AuSnSb (space group P3m1), at 6 GPa / r²SCAN+SOC / near-Fermi-level density of states (DOS, window half-width ≈ 0.2 eV) 0.391 states/eV per atom / mean Fermi velocity ⟨vF⟩ 11.61 10⁵ m/s
tetragonal Rb2HgO2(001)/cubic RuS2(100) interface / r²SCAN+rVV10 / ideal work of separation 0.296 J m⁻² / shortest distance across the interface 3.40 Å / interface dipole -1.59 eV
NaCu2TeCl8 (space group P-1) / r²SCAN+U+rVV10 / energy above hull (E_hull) 44 meV per atom / crystallographic density Dx 3.19 g/cm³ / ΔEf with SOC -0.906 eV atom⁻¹
SrRhBi (space group P21/m), (010) surface, 9.0 Å film / DFT-PBEsol / surface energy σ 0.93 J m⁻²
monoclinic Pt5Se4(001) on top of cubic Ag2O(110) / r²SCAN+rVV10 with HSE06 band edges (remark: this method failed a lab check: a barrier's change between two metals on one substrate) / Schottky barrier height for electrons 0.450 eV / Schottky barrier height for holes 0.580 eV
AsSeCl (space group P3m1) / HSE06+D3 / volume 24.3 Å3/atom
Sc2Mg2Co (space group I4/mmm) / DFT-r2SCAN / magnetization M 0.00 μB per atom
Zr5Tl (space group P-62m) / PET-OMat-S (machine-learned potential) / Debye temperature from elastic wave velocities 271.1 K